Q: What does BEEF-vdW give for ScNiCuZn in No. 216?
A: The density of states within about 0.2 eV of the Fermi level is 0.632 states/eV per atom and the mean Fermi velocity is 5.119 10⁵ m/s.

Task: estimate the DFT (r2SCAN) result for the (101) face of ScCoGe in No. 62 (terminated by ScGe over Sc).
Answer: outer atoms move out from slab middle (Sc) -0.10 Å and outer atoms move out from slab middle (Ge) -0.03 Å

Task: estimate the r2SCAN+rVV10 result for Na(H3PO4)(HSO4) in P21.
Answer: gap slope with pressure 122 meV/GPa, calculated gap slope with log volume -3.56 eV, calculated least direct gap slope with log volume -3.53 eV and hydrostatic bulk modulus 29.1 GPa

Task: estimate the hybrid DFT (HSE06) result for the (001) face of NbRhNi2 in No. 59 (film thickness 9.2 Å).
Answer: density of states within about 0.2 eV of the Fermi level 0.490 states/eV per atom